Simulation summary

[GGA-PBEsol] V2Zr4C3 [No. 157] (remark: doubtful: the cell is unstable against strain in DFT): elastic constant C11 = 311.9 GPa, elastic constant C12 = 63.42 GPa, elastic constant C13 = 58.67 GPa, elastic constant C33 = 227.7 GPa, elastic constant C44 = -17.41 GPa
[HSE] inverse spinel Fe2MgO4 [No. 74] (remark: in the model cell's axes, which needn't be the real crystal's): elastic constant C11 = 316 GPa, elastic constant C12 = 104 GPa, elastic constant C13 = 139 GPa, elastic constant C33 = 274 GPa, elastic constant C44 = 104 GPa, elastic constant C66 = 64.7 GPa
[PET-OMat-S (machine-learned potential)] AuInPd2 [P4/mmm]: elastic constant C11 = 129.8 GPa, elastic constant C12 = 141.1 GPa, elastic constant C13 = 113.5 GPa, elastic constant C33 = 184.0 GPa, elastic constant C44 = 50.11 GPa